Calculated properties

Q: What does DFT-r2SCAN give for Sr₄Ca (R-3m, #166)?
A: The energy above hull is 11 meV/atom, the cohesive energy is 1.85 eV/atom, the states at Fermi level is 0.83 per eV per atom, the unenhanced Sommerfeld coefficient is 9.75 mJ/(mol K²) and the density is 2.39 g/cm³.

Q: What does DFT-r2SCAN give for V2PdC (P63/mmc)?
A: The energy above hull is 23 meV/atom, the cohesive energy is 5.75 eV/atom, the states at Fermi level is 0.75 per eV per atom, the unenhanced Sommerfeld coefficient is 7.04 mJ/(mol K²) and the density is 7.80 g/cm³.

Q: What does r2SCAN+rVV10 give for BaIn₂Bi₂ (P6₃/mmc, #194)?
A: The energy above hull is 14 meV/atom, the cohesive energy is 3.05 eV/atom, the states at Fermi level is 0.008 per eV per atom, the unenhanced Sommerfeld coefficient is 0.095 mJ/(mol K²), the density is 6.97 g/cm³ and the formation energy with spin-orbit coupling is -0.514 eV/atom.

Task: estimate the DFT-r2SCAN result for CaHf₂Pt₂ (I4/mmm, #139).
Answer: energy above hull 50 meV/atom, cohesive energy 6.18 eV/atom, states at Fermi level 0.37 per eV per atom, unenhanced Sommerfeld coefficient 4.40 mJ/(mol K²), density 11.56 g/cm³ and formation energy with spin-orbit coupling -0.949 eV/atom

Task: estimate the DFT-r2SCAN result for YNiCuGe2 (I-4m2).
Answer: energy above hull 5 meV/atom, cohesive energy 4.71 eV/atom, states at Fermi level 0.36 per eV per atom, unenhanced Sommerfeld coefficient 4.30 mJ/(mol K²) and density 7.28 g/cm³

Q: What does DFT-r2SCAN give for Li2PdPb2 (Fddd)?
A: The energy above hull is 5 meV/atom, the cohesive energy is 2.96 eV/atom, the states at Fermi level is 0.36 per eV per atom, the unenhanced Sommerfeld coefficient is 4.30 mJ/(mol K²), the density is 8.25 g/cm³ and the formation energy with spin-orbit coupling is -0.390 eV/atom.

Q: What does DFT-r2SCAN give for TiNbMnRu (P4mm, #99)?
A: The energy above hull is 70 meV/atom, the cohesive energy is 5.52 eV/atom, the states at Fermi level is 0.25 per eV per atom, the unenhanced Sommerfeld coefficient is 2.36 mJ/(mol K²) and the density is 8.58 g/cm³.

Q: What does DFT-r2SCAN give for Ca2RhPd3Sb4 (P-4m2)?
A: The energy above hull is 79 meV/atom, the cohesive energy is 3.94 eV/atom, the states at Fermi level is 0.54 per eV per atom, the unenhanced Sommerfeld coefficient is 12.6 mJ/(mol K²), the density is 7.34 g/cm³ and the formation energy with spin-orbit coupling is -0.722 eV/atom.

Q: What does DFT-r2SCAN give for U2Rh2Sn (P4/mbm)?
A: The energy above hull is 32 meV/atom, the cohesive energy is 5.64 eV/atom, the states at Fermi level is 1.03 per eV per atom, the unenhanced Sommerfeld coefficient is 12.20 mJ/(mol K²), the density is 12.62 g/cm³ and the formation energy with spin-orbit coupling is -0.654 eV/atom.

Task: estimate the DFT-r2SCAN result for TiFePt6 (P4/mmm).
Answer: energy above hull 0.0 meV/atom, cohesive energy 6.06 eV/atom, states at Fermi level 0.48 per eV per atom, unenhanced Sommerfeld coefficient 9.04 mJ/(mol K²), density 17.81 g/cm³ and formation energy with spin-orbit coupling -0.609 eV/atom

Task: estimate the r2SCAN+rVV10 result for RhTe5 (Cmmm).
Answer: energy above hull 135 meV/atom, cohesive energy 3.17 eV/atom, states at Fermi level 0.37 per eV per atom, unenhanced Sommerfeld coefficient 5.22 mJ/(mol K²), density 7.08 g/cm³ and formation energy with spin-orbit coupling -0.109 eV/atom

Q: What does DFT-r2SCAN give for TaCrB (Pnma)?
A: The energy above hull is 71 meV/atom, the cohesive energy is 6.41 eV/atom, the states at Fermi level is 0.36 per eV per atom, the unenhanced Sommerfeld coefficient is 2.58 mJ/(mol K²), the density is 11.9 g/cm³ and the formation energy with spin-orbit coupling is -0.538 eV/atom.

Q: What does DFT-r2SCAN give for La₂IrSn₂ (C2/m, #12)?
A: The energy above hull is 19 meV/atom, the cohesive energy is 5.18 eV/atom, the states at Fermi level is 0.70 per eV per atom, the unenhanced Sommerfeld coefficient is 8.30 mJ/(mol K²), the density is 8.61 g/cm³ and the formation energy with spin-orbit coupling is -0.880 eV/atom.

Q: What does DFT-r2SCAN give for Sc6TcTl2 (P-62m)?
A: The energy above hull is 1 meV/atom, the cohesive energy is 4.16 eV/atom, the states at Fermi level is 0.87 per eV per atom, the unenhanced Sommerfeld coefficient is 18.36 mJ/(mol K²), the density is 6.33 g/cm³ and the formation energy with spin-orbit coupling is -0.348 eV/atom.

Task: estimate the DFT-r2SCAN result for LaAg₄Si₂ (Cmmm, #65).
Answer: energy above hull 37 meV/atom, cohesive energy 3.85 eV/atom, states at Fermi level 0.34 per eV per atom, unenhanced Sommerfeld coefficient 5.60 mJ/(mol K²) and density 7.78 g/cm³

Task: estimate the DFT-r2SCAN result for CrFe₃Al₂ (Cmmm, #65).
Answer: energy above hull 162 meV/atom, cohesive energy 4.16 eV/atom, states at Fermi level 0.62 per eV per atom, unenhanced Sommerfeld coefficient 8.82 mJ/(mol K²) and density 6.25 g/cm³

Task: estimate the DFT-r2SCAN result for MgCuAl₂ (Cmcm, #63).
Answer: energy above hull 0.0 meV/atom, cohesive energy 3.39 eV/atom, states at Fermi level 0.27 per eV per atom, unenhanced Sommerfeld coefficient 2.52 mJ/(mol K²) and density 3.63 g/cm³

Q: What does DFT-r2SCAN give for PtInGa₃ (P2₁/m, #11)?
A: The energy above hull is 65 meV/atom, the cohesive energy is 3.64 eV/atom, the states at Fermi level is 0.27 per eV per atom, the unenhanced Sommerfeld coefficient is 3.25 mJ/(mol K²), the density is 9.42 g/cm³ and the formation energy with spin-orbit coupling is -0.310 eV/atom.

Task: estimate the r2SCAN+rVV10 result for CeGdSi₂Br₂ (P3m1, #156).
Answer: energy above hull 12 meV/atom, cohesive energy 4.92 eV/atom, states at Fermi level 0.30 per eV per atom, unenhanced Sommerfeld coefficient 4.20 mJ/(mol K²) and density 5.53 g/cm³

Q: What does DFT-r2SCAN give for SrPtZn₄ (P-6m2, #187)?
A: The energy above hull is 44 meV/atom, the cohesive energy is 2.67 eV/atom, the states at Fermi level is 0.51 per eV per atom, the unenhanced Sommerfeld coefficient is 7.14 mJ/(mol K²), the density is 8.23 g/cm³ and the formation energy with spin-orbit coupling is -0.429 eV/atom.

Q: What does DFT-r2SCAN give for CaYMg₂ (Fm-3m, #225)?
A: The energy above hull is 30 meV/atom, the cohesive energy is 2.48 eV/atom, the states at Fermi level is 0.77 per eV per atom, the unenhanced Sommerfeld coefficient is 7.20 mJ/(mol K²) and the density is 2.52 g/cm³.

Task: estimate the DFT-r2SCAN result for Tb5Ru19P12 (P-62m).
Answer: energy above hull 0.0 meV/atom, states at Fermi level 0.42 per eV per atom, unenhanced Sommerfeld coefficient 36.0 mJ/(mol K²) and density 9.63 g/cm³

Q: What does DFT-r2SCAN give for HfZrSnC (P-3m1, #164)?
A: The energy above hull is 10 meV/atom, the cohesive energy is 6.59 eV/atom, the states at Fermi level is 0.39 per eV per atom, the unenhanced Sommerfeld coefficient is 3.64 mJ/(mol K²), the density is 9.40 g/cm³ and the formation energy with spin-orbit coupling is -0.856 eV/atom.

Task: estimate the DFT-r2SCAN result for Sr2Pd6AuGe (C2/m).
Answer: energy above hull 73 meV/atom, cohesive energy 4.10 eV/atom, states at Fermi level 0.35 per eV per atom, unenhanced Sommerfeld coefficient 8.3 mJ/(mol K²), density 8.56 g/cm³ and formation energy with spin-orbit coupling -0.549 eV/atom

Task: estimate the DFT-r2SCAN result for Ti₂Fe₃Al (P4/mmm, #123).
Answer: energy above hull 105 meV/atom, cohesive energy 4.70 eV/atom, states at Fermi level 0.72 per eV per atom, unenhanced Sommerfeld coefficient 10.14 mJ/(mol K²) and density 6.55 g/cm³

Q: What does DFT-r2SCAN give for dihafnium sulfide (Hf₂S) (P6₃/mmc, #194)?
A: The energy above hull is 0.0 meV/atom, the cohesive energy is 6.40 eV/atom, the states at Fermi level is 0.37 per eV per atom, the unenhanced Sommerfeld coefficient is 2.61 mJ/(mol K²), the density is 11.11 g/cm³ and the formation energy with spin-orbit coupling is -1.170 eV/atom.
Experimentally, Hf2S (P63/mmc) has a density of 11 g/cm³ (x-ray).

Q: What does DFT-r2SCAN give for FeNi₉Ga₂ (P4/mmm, #123)?
A: The energy above hull is 0.0 meV/atom, the cohesive energy is 4.58 eV/atom, the states at Fermi level is 0.46 per eV per atom, the unenhanced Sommerfeld coefficient is 13.1 mJ/(mol K²) and the density is 9.10 g/cm³.

Q: What does DFT-r2SCAN give for Sc4Co2CuZn (R-3m)?
A: The energy above hull is 46 meV/atom, the cohesive energy is 4.16 eV/atom, the states at Fermi level is 0.62 per eV per atom, the unenhanced Sommerfeld coefficient is 11.68 mJ/(mol K²) and the density is 5.31 g/cm³.

Task: estimate the DFT-r2SCAN result for V4InGaN2 (P-6m2).
Answer: energy above hull 65 meV/atom, cohesive energy 4.97 eV/atom, states at Fermi level 0.57 per eV per atom, unenhanced Sommerfeld coefficient 10.72 mJ/(mol K²) and density 6.82 g/cm³

Task: estimate the DFT-r2SCAN result for CaY₂AlO (P4/mmm, #123).
Answer: energy above hull 26 meV/atom, cohesive energy 4.82 eV/atom, states at Fermi level 0.39 per eV per atom, unenhanced Sommerfeld coefficient 4.60 mJ/(mol K²) and density 4.08 g/cm³

Task: estimate the DFT-r2SCAN result for Ca₃Zn₈Ga₃ (Immm, #71).
Answer: energy above hull 59 meV/atom, cohesive energy 2.20 eV/atom, states at Fermi level 0.34 per eV per atom, unenhanced Sommerfeld coefficient 11.3 mJ/(mol K²) and density 5.49 g/cm³

Q: What does DFT-r2SCAN give for ScFeC (C2/m, #12)?
A: The energy above hull is 203 meV/atom, the cohesive energy is 5.64 eV/atom, the states at Fermi level is 0.40 per eV per atom, the unenhanced Sommerfeld coefficient is 2.82 mJ/(mol K²) and the density is 5.35 g/cm³.